DFT results

r2SCAN with HSE06 band edges run on Ca2CuZn2P3 (space group P63/mmc, hexagonal), V_Cu finished: number of unpaired electrons in the 0 charge state = 1, number of unpaired electrons in the -1 charge state = 0.00
optB88-vdW run on Mg6InSn (space group P4/mmm) finished: formation energy per atom = -0.1 eV per atom
DFT (PBEsol) run on Y2Pt (space group Pnma, orthorhombic), -1% isotropic strain within the (100) plane finished: electronic DOS in a window of about ±0.4 eV centered on the Fermi energy = 0.927 states/eV per atom, strain energy Es = 2.010 meV/atom, average of the two in-plane principal stresses (tension taken as positive) = -1.193 GPa
DFT (r2SCAN) run on Ca2Rh3PtSb4 (space group P-4m2, tetragonal) finished: electric field gradient Vzz at Ca = 0.37 ×10²¹ V/m², EFG asymmetry (Ca) = 0.22, magnitude of the Ca quadrupole coupling constant = 0.360 MHz, highest pure quadrupole resonance frequency of calcium = 0.077 MHz
MACE-MPA-0 (machine-learned potential) run on Ba2PtIrSb2 (space group P-6m2, hexagonal) finished: mean atomic volume = 30 Å³ per atom
r2SCAN+rVV10 run on Ca2SiSe4 (space group P21/m, monoclinic) finished: E above hull = 50 meV/atom, atomisation energy per atom = 4.37 eV per atom, density ρ = 4.01 g/cc
r2SCAN+rVV10 run on TaIrTe4 (space group Pmn21) finished: Ir 5d projected DOS at the Fermi level (states/eV per Ir atom) = 0.035, Ta 5d projected DOS at the Fermi level (states/eV per Ta atom) = 0.40, Te 5s projected DOS at the Fermi level (states/eV per Te atom) = 0.002, Te 5p projected DOS at the Fermi level (states/eV per Te atom) = 0.11
DFT (r2SCAN) run on dibismuth tricarbonate (Bi2(CO3)3) (space group I213, cubic) finished: density ρ = 4.75 g/cc
DFT (PBEsol) run on alpha-TeO2 (space group P41212), +2% biaxial strain in the (001) plane finished: threshold energy for strong absorption (10 per micrometer) = 3.037 eV, R(589 nm) = 22.14 %, n at 589 nm = 2.777, optical constant k at λ = 589 nm = 0.000, n at 193 nm = 2.019, optical constant k at λ = 193 nm = 1.579 [expt.: unstrained TeO2 (P41212): refractive index 2.26 (at 633 nm)]
DFT (r2SCAN) run on Fe3Co4Rh (space group P4/mmm, tetragonal) finished: Fe 3d projected DOS at the Fermi level (states/eV per Fe atom) = 0.50, Co 3d projected DOS at the Fermi level (states/eV per Co atom) = 0.58, Rh 4d projected DOS at the Fermi level (states/eV per Rh atom) = 1.11
PET-OMat-S (machine-learned potential) run on ordered Ga1.5Al0.5NP (space group P3m1, trigonal), fixed Ga3AlN2As2 cell finished: wavenumber of the lowest-lying optical phonon at the Brillouin zone centre (negative if imaginary) = 65.78 cm^-1
DFT (r2SCAN) run on U(BH4)3 (space group Fm-3c, cubic) finished: E above hull = 0.0 meV/atom, atomisation energy per atom = 3.51 eV per atom, density ρ = 2.56 g/cc, formation energy with SOC = -0.249 eV per atom
r2SCAN+rVV10 run on AgScZrSe4 (space group Imma, orthorhombic) finished: average phonon frequency of the Ag atoms = 90 cm^-1, average phonon frequency of the Sc atoms = 195 cm^-1, average phonon frequency of the Zr atoms = 140 cm^-1, average phonon frequency of the Se atoms = 147 cm^-1
hybrid DFT (HSE06) run on KReF8 (space group P4/nmm, tetragonal) finished: calculated energy band gap = 3.6 eV
DFT (r2SCAN) run on CaBeSi2O6 (space group C2/c, monoclinic) finished: me* = 0.54 m_e
DFT (r2SCAN) run on LiSr3TaO6 (space group R-3c, rhombohedral) finished: calculated smallest valence-to-conduction band separation at the same k-point = 4.35 eV, bandgap calculated with spin–orbit coupling (SOC) = 4.34 eV